Rb₂Cd(SeO₃)₂ (space group R3̄m), hydrogen interstitial, in the growth that favours it most by r2SCAN with HSE06 band edges (remark: further charges may be stable) → formation energy with Fermi level in mid gap 1.37 eV
C₁₆H₃₆N₄NiO₄P₂S₄ (space group P1̄) by r2SCAN+rVV10 → mean Bader basin volume (S) 27.7 Å³
LuPdAl (space group P6̄2m) by r2SCAN meta-GGA → colour CIELAB (L*) 75, colour CIELAB (a*) 2, colour CIELAB (b*) 2, colour CIELAB (C*) 2
AcPtAs (space group P2₁3) by r2SCAN meta-GGA → formation energy -1.24 eV/atom
Ag₂Al₂Te₃Se (space group C2), tellurium-site vacancy, site 2a at 0 0.71 0, in the growth that favours it most by r2SCAN+rVV10 with HSE06 band edges → formation energy with Fermi level in mid gap 2.28 eV
MgV2Ir3 (space group P4/mmm) by r2SCAN meta-GGA → colour CIELAB (L*) 81, colour CIELAB (a*) 1, colour CIELAB (b*) 0.00, colour CIELAB (C*) 1
Sr₃Zn₃BiAs₂H₃ (space group R3), at 5 GPa by HSE06 hybrid DFT → lattice constant a 7.348 Å, lattice constant c 14.11 Å, density 6.199 g/cm³, mean distance to the nearest neighbour 2.099 Å, shortest distance from Sr to its first shell of neighbours 2.455 Å, longest distance from Sr to its first shell of neighbours 2.504 Å
Mn3Fe2Ni (space group P3m1) by DFT (PBEsol) → elastic constant C13 107.4 GPa, elastic constant C33 504.4 GPa, elastic constant C44 123.5 GPa, largest spin moment on one atom 1.131 μB, Poisson's ratio (Hill average) 0.257, longitudinal speed of sound in a polycrystal 7.048 km/s